Al3LuSc2O9 [P3m1] / MACE-MPA-0 (machine-learned potential) / lowest optical-branch frequency at the BZ center (negative for an imaginary mode) 24.09 cm^-1
Sb2O(SO4)2 [P41212] / DFT-r2SCAN / specific isochoric heat capacity cv at T = 298 K 0.484 J/g·K
CuTaF6 [C2/m] / DFT-HSE06 / computed energy gap 3.31 eV
amorphous Si0.6Bi0.25Hf0.15O1.88 / r²SCAN+rVV10 (remark: a learned potential made the glass; this method failed its lab check; its conductivities tend to be low) / Allen–Feldman thermal conductivity κAF at T = 100 K 0.294 W/(m K) / Allen–Feldman thermal conductivity κAF at T = 150 K 0.385 W/(m K) / Allen–Feldman thermal conductivity κAF at T = 200 K 0.448 W/(m K) / Allen–Feldman thermal conductivity κAF at T = 250 K 0.495 W/(m K) / Allen–Feldman thermal conductivity κAF at T = 400 K 0.580 W/(m K) / Allen–Feldman thermal conductivity κAF at T = 500 K 0.612 W/(m K)